Simulation summary

AlAuSc (space group P-62c, No. 190) was studied in r²SCAN (remark: metallic, and in good metals electrons carry most of the heat), where its bulk over shear modulus equals 2.55, its longitudinal sound speed equals 4.64 km/s, its transverse sound speed equals 2.35 km/s, its mean sound speed equals 2.64 km/s, its Debye temperature equals 298 K and its minimum lattice thermal conductivity equals 0.75 W/(m K).
Within r²SCAN, SrAl2Sb2O7 (space group R32) is found to have a mean on site force constant (Sr) of 86 N/m, a mean on site force constant (Al) of 461 N/m, a mean on site force constant (Sb) of 380 N/m and a mean on site force constant (O) of 248 N/m.
Within HSE06 with spin–orbit coupling, CB electrons in C2H6KN4O4P (space group Fdd2, No. 43) (remark: The electrons are so heavy that they may hop rather than move in bands, which the calculation assumes) is found to have a Seebeck coefficient at 900 K (doping 1e+18 per cm³) of -850 μV/K, a Seebeck coefficient at 900 K (doping 1e+19 per cm³) of -652 μV/K, a Seebeck coefficient at 900 K (doping 1e+20 per cm³) of -454 μV/K and a Seebeck coefficient at 900 K (doping 1e+21 per cm³) of -253 μV/K.
CdPb4STe4 (space group R-3m, No. 166) ((0001) plane strained biaxially by +0.8%) was studied in GGA-PBEsol (remark: without LO-TO splitting), where its top optical phonon equals 183 cm-1.
Within PET-OMAD-S (machine-learned potential), Al5GaN5Sb (space group R3, No. 146) is found to have a bulk modulus of 139 GPa.
Within HSE, TlCdBr2F (space group P21/m) is found to have a calculated least direct gap of 4.26 eV, a calculated band gap with spin-orbit coupling of 4.10 eV and a calculated least direct gap with spin-orbit coupling of 4.15 eV.
Within r²SCAN, the 99Ru Mössbauer effect in O6RuSbSr (space group P312, No. 149) is found to have an isomer shift against Ru metal (Ru) of 0.06 mm/s, a quadrupole coupling (Ru) of 0.14 mm/s, a field gradient Vzz (Ru) of 1.79 ×10²¹ V/m² and a field gradient's asymmetry (Ru) of 0.22.
Within r²SCAN+U+rVV10, BiCoMn2O6 (space group Pca21) is found to have a density of 7.20 g/cm³ and an energy above competing phases of 38 meV/atom.
Within r²SCAN with spin–orbit coupling, hole carriers in BiInSe3 (space group R3m, No. 160) (remark: The undoped crystal's own electrons and holes change the coefficient by 10 μV/K or more up to 10¹⁸ per cm³ at 600 K and up to 10¹⁹ at 900 K, and the second set's often at heavier doping and lower temperature too. Those values hang on the gap, and on giving electrons and holes the same relaxation time. r2SCAN usually makes a gap too narrow. HSE06 gives these bands a gap of 0.64 eV) is found to have a highest power factor over relaxation time (300 K) of 8.0 ×10¹⁰ W/(m K² s), a highest power factor over relaxation time (600 K) of 27 ×10¹⁰ W/(m K² s) and a highest power factor over relaxation time (900 K) of 51 ×10¹⁰ W/(m K² s).
Sc6CoRu (space group I4/mmm) was studied in r²SCAN, where its net moment equals 0.4 μB/atom.
MoP2 (space group Pa-3, No. 205) was studied in PBEsol+SOC, where its density of states within about 0.4 eV of the Fermi level equals 0.891 states/eV per atom, its largest spin moment on one atom equals 1.862 μB and its largest orbital moment on one atom, in size equals 0.045 μB.
Within r²SCAN+U, Tl-1212 Ba2Cu2O7PrTl is found to have a volume of 15 Å³/atom.